{"formula": "tetragonal MgZr₃Tc₂", "sg": "P4/mmm, No. 123", "xc": "r2SCAN", "PDOS(E_F) of zirconium 4d orbitals per eV per atom of Zr": 0.69, "PDOS(E_F) of technetium 4d orbitals per eV per atom of Tc": 0.34}
{"formula": "La2ScIr4Si3", "sg": "P-4m2", "xc": "r2SCAN", "PDOS(E_F) of lanthanum 5d orbitals per eV per atom of La": 0.59, "PDOS(E_F) of lanthanum 4f orbitals per eV per atom of La": 0.081, "PDOS(E_F) of scandium 3d orbitals per eV per atom of Sc": 0.54, "PDOS(E_F) of iridium 5d orbitals per eV per atom of Ir": 0.30, "PDOS(E_F) of silicon 3p orbitals per eV per atom of Si": 0.33}
{"formula": "La12Ni5Al", "sg": "Immm", "xc": "r2SCAN", "PDOS(E_F) of lanthanum 5d orbitals per eV per atom of La": 0.90, "PDOS(E_F) of lanthanum 4f orbitals per eV per atom of La": 0.096, "PDOS(E_F) of nickel 3d orbitals per eV per atom of Ni": 0.24, "PDOS(E_F) of aluminum 3p orbitals per eV per atom of Al": 0.46}
{"formula": "monoclinic Sr₂NiCu₆Zn", "sg": "C2/m, No. 12", "xc": "r2SCAN", "PDOS(E_F) of strontium 4d orbitals per eV per atom of Sr": 0.49, "PDOS(E_F) of nickel 3d orbitals per eV per atom of Ni": 0.70, "PDOS(E_F) of copper 3d orbitals per eV per atom of Cu": 0.11, "PDOS(E_F) of zinc 3d orbitals per eV per atom of Zn": 0.008}